Simulation summary

At the HSE06 level, AcCuAsH [P3m1] shows a computed band gap of 0.82 eV.